Calculated properties

Cd1 Hg2 Mg1 Te4 (space group I-42m) | DFT-r2SCAN | elastic constant C13 33.95 GPa | elastic constant C33 49.70 GPa | elastic constant C44 19.54 GPa | Poisson's ratio (Hill average) 0.344 | longitudinal speed of sound in a polycrystal 3.051 km/s | transverse speed of sound in a polycrystal 1.489 km/s
Cr1 Ni1 Pt2 (space group I4/mmm) | DFT-r2SCAN | unscreened plasma energy of free electrons 5.19 eV | plasmonic quality −ε1/ε2 at 633 nm 0.30 | sunlight absorbed by an opaque piece 32 % | daylight through a 10 nm film 21 % | mean interband ε2 from 800 to 2500 nm 51